Compound  Space group  Theory  Energy separation between the two highest valence bands [eV]
RbLuCdSe3  Cmcm  r²SCAN+rVV10  0.03
tetragonal sodium bismuth palladium fluoride (NaBiPd2F8)  I422  DFT (r2SCAN)  0.00
trigonal rubidium mercury iridium fluoride (RbHgIrF6)  P312  DFT (r2SCAN)  0.00
KY(SO4)2  P-3  DFT (r2SCAN)  0.00